Computed values

When Mg(ClO$_2$)$_2$·6H$_2$O [P4$_2$/nmc, no. 137] is calculated with r2SCAN with spin–orbit coupling, the valence spin splitting is 0.00 meV, the valence spin splitting coefficient α is 0.00 eV Å, the conduction spin splitting is 0.00 meV and the conduction spin splitting coefficient α is 0.00 eV Å.
When rhombohedral RbNdO$_2$(0001) covered by monoclinic NbTe$_2$(20$\bar{1}$) is calculated with r2SCAN+rVV10 (remark: this method failed a lab check: work of separation), the work of separation is 0.406 J/m².
When ordered Zr$_{0.25}$Ti$_{0.75}$Fe [P4/mmm, no. 123] is calculated with r2SCAN, the site moments (Zr) is -0.48 μB and the site moments (Fe) is 2.01 μB.
We ran r2SCAN on YCrS$_3$ [Pnma, no. 62] and found that its nearest neighbours (Cr–S) is 2.41 Å and its nearest neighbours (Y–S) is 2.69 Å.
We ran r2SCAN+rVV10 on Ce$_2$AmBi$_3$ [P$\bar{3}$m1, no. 164] and found that its magnetisation is 0.46 T and its spin polarisation at Fermi level is 88 %.
When La$_3$WO$_6$(BO$_3$) [P6$_3$, no. 173] is calculated with r2SCAN, the field gradient Vzz (B) is 2.68 ×10²¹ V/m², the field gradient's asymmetry (B) is 0.00, the quadrupole coupling size (B) is 2.63 MHz and the highest NQR line (B) is 1.32 MHz.
When Sr$_5$Pd$_3$ [I4/mcm, no. 140] is calculated with r2SCAN, the unscreened plasma energy of free electrons is 2.14 eV, the least unscreened plasma energy over polarisations is 1.87 eV, the lowest plasmon is 6.54 eV, the plasmonic quality −ε1/ε2 at 633 nm is 0.35, the sunlight absorbed by an opaque piece is 46 % and the daylight through a 10 nm film is 41 %.
We ran r2SCAN on CuAg8 [I4/mmm] and found that its interband ε2 (3 eV) is 1.7 and its interband ε2 (5 eV) is 3.9.
When CaSnSe2 [P4/mmm] is calculated with HSE06 (remark: without spin-orbit coupling), the theoretical band gap is 0.00 eV.
When Y4SiSe3 [I4/mmm] is calculated with r2SCAN, the elastic constant (C11) is 199 GPa, the elastic constant (C12) is 23.7 GPa, the elastic constant (C13) is 23.2 GPa, the elastic constant (C33) is 173 GPa, the elastic constant (C44) is 35.2 GPa and the elastic constant (C66) is 37.8 GPa.
When CsTi2Br9 [P2/c] is calculated with r2SCAN+rVV10, the mean Bader charge (Cs) is 0.87 e, the mean Bader charge (Ti) is 1.92 e and the mean Bader charge (Br) is -0.52 e.
When RbCd$_4$P$_2$As [R$\bar{3}$m, no. 166] is calculated with BEEF-vdW, the formation energy is -0.21 eV/atom.
When TiVW [I4mm, no. 107] is calculated with PBEsol, the elastic constant C13 is 136.6 GPa, the elastic constant C33 is 280.0 GPa, the elastic constant C44 is 23.08 GPa, the Poisson's ratio (Hill average) is 0.396, the longitudinal speed of sound in a polycrystal is 4.822 km/s and the transverse speed of sound in a polycrystal is 2.001 km/s.
We ran r2SCAN+rVV10 on Na$_2$Mn$_2$VTe$_6$ [C2/m, no. 12] and found that its nearest neighbours (Mn–Te) is 2.75 Å, its nearest neighbours (V–Te) is 2.75 Å and its nearest neighbours (Na–Te) is 3.15 Å.
When a (11$\bar{2}$0)-oriented surface of elemental iron (Fe) [P6/mmm, no. 191] (5.7 Å film) is calculated with PBEsol+DMFT, the largest lasting moment of a d shell in the paramagnet is 1.641 μB, the largest instantaneous moment of a d shell is 2.332 μB and the mass enhancement of the quasiparticles is 3.239.
We ran r2SCAN on CeIn$_2$Bi [P4/mmm, no. 123] (remark: the magnetic order is undecided) and found that its largest atomic moment is 1.06 μB, its magnetisation is 0.00 T and its size of the spin polarisation at Fermi level is 0.00 %.